Simulation summary

TlCu2Bi (Pmmn) / r²SCAN / density of states within about 0.2 eV of the Fermi energy: 0.354 states/eV per atom
LaGaAl2 (Amm2, orthorhombic) / r²SCAN / absorption cross section per particle volume (C_abs/V) for a small sphere immersed in water, 400 to 700 nm: 13 μm²/μm³ / absorption cross section per particle volume (C_abs/V) for a small sphere immersed in water, 700 to 1350 nm: 3.4 μm²/μm³
MgInAl2AsSe4 (P1, triclinic) / r2SCAN+rVV10 / formation enthalpy: -0.93 eV atom⁻¹
Zr4Fe7Ge6 (Im-3m) / r²SCAN / largest sphere-integrated spin magnetisation: 2.53 Bohr magnetons
Cs3Sc8Th3Se16 (P3m1, trigonal) / PBEsol / formation enthalpy: -1.66 eV atom⁻¹
Ti4VGa5 (P4/mmm) / PBEsol / density of states within about 0.2 eV of the Fermi energy: 0.669 states/eV per atom / G_VRH: 76.77 GPa / Young's modulus (Voigt–Reuss–Hill average): 193.9 GPa / elastic stiffness c11: 232.1 GPa / elastic stiffness c12: 70.16 GPa / elastic stiffness c13: 103.4 GPa
NbCoSi (F-43m) / BEEF-vdW (remark: without LO-TO splitting) / highest-frequency Γ mode without LO–TO splitting: 326 cm⁻¹
BaZnF4 (Cmc2_1, orthorhombic), sulfur-for-fluorine substitution, 4a position with (x, y, z) = (0, 0.08, 0.55) / r2SCAN with HSE06 band edges (remark: further charges may be stable) / ZPL (e⁻ capture at q = 0): 4.06 eV / relaxation energy for electron capture in charge state 0: 1.36 eV / mean phonon energy ħω for electron capture at q = 0: 35 meV / Huang–Rhys factor S (lower bound, electron capture, q = 0): 39.4 / classical barrier height Eb for radiationless electron capture at defect charge 0: 1.34 eV / vertical emission energy for radiative electron capture by the 0 state: 2.70 eV
La5Nb2O12 (C2/m, monoclinic) / r²SCAN (remark: doubtful: a missing or small moment may come from starting with too little spin, or none) / density of states within about 0.4 eV of the Fermi energy: 0.109 states/eV per atom
ScOs5Al7 (I4mm, tetragonal) / r²SCAN / average energy of a set of vacancies: 2.25 eV
Ti2NbAl2 (P2_1/m, monoclinic) / r²SCAN / largest local moment: 0.60 Bohr magnetons / μ_0M_s: 0.00 T / Fermi-level spin polarization magnitude: 0.00 %
Ni15PdAl4 (P4/mmm, tetragonal) / r2SCAN + spin-orbit coupling / local orbital moment on Pd for spin quantisation along the a axis: 0.034 Bohr magnetons
MgSnPAs (I2_12_12_1, orthorhombic) / LDA (remark: doubtful: it includes the strain energy of another functional's geometry) / formation enthalpy: -0.29 eV atom⁻¹
ZrVO4 (C2/m, monoclinic) / r2SCAN+U / average electron effective mass: 9.00 m₀
Pb2ZnSn3S6 (C2/m, monoclinic), cell parameters taken from Pb2CdSn3S6 / HSE06 / theoretical minimum vertical band gap: 1.391 eV
TaMo2Pt (Ama2) / PET-MAD-S 1.6 (machine-learned potential) / G_VRH: 79.72 GPa / Young's modulus (Voigt–Reuss–Hill average): 212.0 GPa / maximum phonon frequency at Γ (simulation cell): 247.0 cm⁻¹ / E_mix (ref. Mo3Pt and Ta3Pt, both Pm-3n): -63.23 meV per atom / Hill-averaged Poisson ratio: 0.330 / longitudinal wave speed cL in a polycrystal: 4.614 km s⁻¹
TlGdSeS (R3m) / r2SCAN+rVV10 / θCW: -16 K
CaTeMoO6 (P-42_1m, tetragonal) / r2SCAN+rVV10 (remark: doubtful) / average electron effective mass: 1.48 m₀
Ti3Al7 (C2/m, monoclinic) / OFR2 / density of states within about 0.2 eV of the Fermi energy: 0.466 states/eV per atom
C5H11CuN3O3 (P-1, triclinic) / r2SCAN+rVV10 shifted to the HSE06 gap / optical absorption edge at 1 μm⁻¹ (direct transitions only): 4.47 eV / theoretical absorption onset relative to the band gap: 0.02 eV / optical absorption edge at 10 μm⁻¹ (direct transitions only): 4.47 eV / linear absorption coefficient (direct transitions, 589 nm): 0.00 per μm / ideal solar cell efficiency for a 0.5 μm thick absorber with direct absorption only: 0.0 %
KCoNpCl6 (P312, trigonal) / r2SCAN+U+rVV10 shifted to the HSE06 gap / RI (long-wavelength limit): 1.71 / ε∞: 2.92 / n at 589 nm: 1.74 / birefringence Δn at long wavelengths: 0.060 / birefringence at a wavelength of 589 nm: 0.076 / optical absorption edge at 1 μm⁻¹ (direct transitions only): 2.73 eV
4H-SiC (P63mc), Ga on Si's site next to a vacancy of C / r²SCAN / (0/+) CTL above the VBM: 1.63 eV / (-/0) CTL above the VBM: 2.12 eV
rutile GeO2 (P42/mnm) / r²SCAN / maximum M2 (longitudinal acoustic mode): 2.22 10⁻¹⁵ s³/kg / maximum Brillouin figure of merit n⁷p²/(ρv): 194.4 10⁻⁹ m² s/kg / dn_avg/dP: -3.47 10⁻³ per GPa / maximum stress-optic coefficient: 3.74 per TPa
YCu3(OH)6Cl3 (P-3m1, trigonal) / r²SCAN / bulk modulus: 66 GPa